First-principles data

HSE06 + spin-orbit coupling predicts that holes in gold monosulfide (AuS) (No. 12) has a Seebeck coefficient at 300 K (doping 1e+18 per cm³) of 486 μV/K, a Seebeck coefficient at 300 K (doping 1e+19 per cm³) of 293 μV/K, a Seebeck coefficient at 300 K (doping 1e+20 per cm³) of 140 μV/K and a Seebeck coefficient at 300 K (doping 1e+21 per cm³) of 45 μV/K. r²SCAN + spin-orbit coupling gives free carriers (electrons) in tellurium (Te) (No. 148) (remark: The undoped crystal's own electrons and holes change the coefficient by 10 μV/K or more up to 10¹⁸ per cm³ at 600 K and up to 10²⁰ at 900 K, and the second set's often at heavier doping and lower temperature too. Those values, of which some even have their sign reversed, hang on the gap, and on giving electrons and holes the same relaxation time. r2SCAN usually makes a gap too narrow. HSE06 gives these bands a gap of 0.77 eV) a Seebeck coefficient at 300 K (doping 1e+18 per cm³) of -510 μV/K, a Seebeck coefficient at 300 K (doping 1e+19 per cm³) of -318 μV/K, a Seebeck coefficient at 300 K (doping 1e+20 per cm³) of -165 μV/K and a Seebeck coefficient at 300 K (doping 1e+21 per cm³) of -72 μV/K. r²SCAN + spin-orbit coupling predicts that holes in H8 Li3 N4 Na1 (No. 82) (remark: The holes are so heavy that they may hop rather than move in bands, which the calculation assumes) has a Seebeck coefficient at 300 K (doping 1e+18 per cm³) of 816 μV/K, a Seebeck coefficient at 300 K (doping 1e+19 per cm³) of 618 μV/K, a Seebeck coefficient at 300 K (doping 1e+20 per cm³) of 420 μV/K and a Seebeck coefficient at 300 K (doping 1e+21 per cm³) of 224 μV/K. r²SCAN + spin-orbit coupling gives free carriers (electrons) in monoclinic double perovskite Sr2ScNbO6 a Seebeck coefficient at 300 K (doping 1e+18 per cm³) of -594 μV/K, a Seebeck coefficient at 300 K (doping 1e+19 per cm³) of -401 μV/K, a Seebeck coefficient at 300 K (doping 1e+20 per cm³) of -233 μV/K and a Seebeck coefficient at 300 K (doping 1e+21 per cm³) of -96 μV/K.